Computed values

[PET-OMAD-S (machine-learned potential)] HfZrO₄ (space group #50): unit-cell volume = 131.7 Å³, number of atoms in the cell = 12